Simulation summary

crystal, space group, theory, remark, result
Cr3PtN (chromium platinum nitride), "Pm-3m, No. 221", MACE-MPA-0 (machine-learned potential), not the ground state, cell volume (5 atoms) 56.08 Å³
Sr2RbAsI2, "P3, No. 143", r²SCAN, -, unit cell volume (Z = 12) 3042 Å³; volume per atom 42.25 Å³
Y2ScHf3Ir6, Immm, r²SCAN+SOC, -, cell volume V 431.9 Å³; number of formula units Z 2
Sc2RuSn, Fm-3m, r²SCAN, -, conventional cell volume (16 atoms) 306.4 Å³
MgCdZn2S4 (magnesium cadmium zinc sulfide), "P3m1, No. 156", GGA-PBE, -, volume of the unit cell (8 atoms) 178.1 Å³
InAl2As3 (indium aluminum arsenide), "I-4m2, No. 119", GGA-PBEsol, -, cell volume 294.7 Å³; number of formula units Z 2; volume per atom 24.55 Å³
AgScSe2, P3m1, r²SCAN, -, cell volume 95.40 Å³; number of formula units Z 1
A15 IrCr3, -, r²SCAN, -, conventional cell volume (Z = 2) 97.67 Å³; volume per atom 12.21 Å³
SiO2, "I-42d, No. 122", GGA-PBE, -, cell volume V (Z = 4) 184.9 Å³
Li2GdBiI6 (lithium gadolinium bismuth iodide), "P21/m, No. 11", r²SCAN+D4, -, unit cell volume 739.2 Å³; number of formula units Z 2
orthorhombic CrTbO3, -, HSE, -, volume of the conventional unit cell 218.8 Å³; number of formula units Z 4
NbZn2Sn, P4/mmm, GGA-PBEsol, -, unit cell volume (Z = 1) 66.35 Å³
ZnSnTe2 (zinc tin telluride), "P-6m2, No. 187", rev-vdW-DF2, -, unit cell volume 296.9 Å³; number of formula units Z 2
NbTaZr2Si4 (niobium tantalum zirconium silicide), "Pmmm, No. 47", GGA-PBEsol, -, conventional cell volume 131.9 Å³; number of formula units Z 1
TiAgZnIn, P4mm, GGA-PBEsol, -, unit-cell volume 67.53 Å³; number of atoms in the cell 4
NaLiNb2O6 (sodium lithium niobium oxide), "R3, No. 146", vdW-DF-C09, -, unit cell volume (hexagonal axes) 341.6 Å³; number of formula units Z 3